Computed values

Task: estimate the PBEsol+DMFT result for the scandium cobalt silicide ScCo2Si2 [I4/mmm].
Answer: electronic heat capacity coefficient γ 7.805 mJ/(mol K²)